At the r2SCAN+rVV10 level, a Sc(0001)/Ta-ended Ta2B(001) stack shows a work of separation of 3.44 J/m², a work of adhesion (at most twice the metal's surface energy) of 3.00 J/m², a contact angle of 0 degrees and a spacing of 2.59 Å.
At the r2SCAN+rVV10 level, Pnma LaGaO3(110) on Fm-3m Li2O(111) shows a work of separation of 0.84 J/m², a shortest distance across of 1.89 Å and an interface dipole of 0.55 eV.
According to r2SCAN+rVV10, P6/mmm ZrB2(0001) on R-3 CaSnO3(0001) (remark: this method failed a lab check: work of separation) has a work of separation of 2.21 J/m².
According to r2SCAN+rVV10, trigonal Ge2Sb2Te5(0001) deposited on yellow TlI(001) has a work of separation of 0.25 J/m² and a shortest distance across of 3.59 Å.
According to r2SCAN+rVV10, cubic TiN(100) deposited on monoclinic NdCuS2(110) (remark: this method failed a lab check: work of separation) has a work of separation of 0.660 J/m².
According to r2SCAN+rVV10, Pmmn TaNi3(010) on P21/c As2Se3(010) (remark: this method failed a lab check: work of separation) has a work of separation of 2.51 J/m².
At the r2SCAN+rVV10 level, Pm-3m NbO(100) on P4/nmm NdOCl(001) (remark: this method failed a lab check: work of separation) shows a work of separation of 0.63 J/m².
According to r2SCAN+rVV10, tetragonal Bi2O2Se(101) deposited on zircon-type ZrSiO4(100) has a work of separation of 0.567 J/m², a shortest distance across of 1.98 Å and an interface dipole of -1.46 eV.
At the r2SCAN+rVV10 level, cubic LaPb3(110) deposited on half-Heusler YNiSb(110) (remark: this method failed a lab check: work of separation) shows a work of separation of 1.42 J/m².
According to r2SCAN+rVV10, monoclinic CuAl(001) deposited on face-centered cubic Pt(100) has a work of separation of 5.71 J/m², a shortest distance across of 2.45 Å and a contact potential of -1.88 eV.
At the r2SCAN+rVV10 level, I4/mmm Na4OI2(001) on Pnma YCuS2(100) shows a work of separation of 0.214 J/m², a shortest distance across of 3.02 Å and an interface dipole of -0.560 eV.
At the r2SCAN+rVV10 level, hexagonal ScB2(10-11) deposited on tetragonal FeGa3(101) (remark: this method failed a lab check: work of separation) shows a work of separation of 3.26 J/m².
At the r2SCAN+rVV10 level, bct In(101) deposited on orthorhombic PtSi(101), coincidence cell 3 shows a work of separation of 1.94 J/m², a shortest distance across of 2.72 Å and a contact potential of -1.14 eV.
At the r2SCAN+rVV10 level, face-centered cubic Al(110) deposited on D03 Fe3Si(110) shows a work of separation of 3.15 J/m², a shortest distance across of 2.44 Å and a contact potential of -0.64 eV.
According to r2SCAN+rVV10, tetragonal CuGaS2(110) deposited on cubic MnS(100) has a work of separation of 0.68 J/m², a shortest distance across of 2.38 Å and an interface dipole of 1.12 eV.
At the r2SCAN+rVV10 level, bct In(110) deposited on cubic V3Si(100), coincidence cell 3 shows a work of separation of 2.44 J/m², a shortest distance across of 2.79 Å and a contact potential of -0.318 eV.